Calculated properties

[r²SCAN] Li7O3F [P-3m1]: unit cell volume (Z = 2) = 181.7 Å³
[PBE] ZnSiN2 [R3m]: unit cell volume (hexagonal axes, 12 atoms) = 129.4 Å³
[LAK] CdTi2N2 [P4mm]: unit cell volume = 86.35 Å³, number of atoms in the cell = 5, volume per atom = 17.27 Å³
[MEAM (force field)] Mn14CrCo [P4/mmm]: unit cell volume (Z = 1) = 197.8 Å³
[r²SCAN+rVV10] Re2Se3S [P-1]: unit cell volume = 244.4 Å³, number of formula units Z = 2
[r²SCAN+rVV10] Zn2SnSe4 [I-4]: unit cell volume (14 atoms) = 351.0 Å³
[PBEsol] Al4CuIr5 [P4/mmm]: unit cell volume (Z = 1) = 132.2 Å³
[SevenNet-0 (machine-learned potential)] NiRh3Ag2Cu6 [I4mm]: unit cell volume (24 atoms) = 324.8 Å³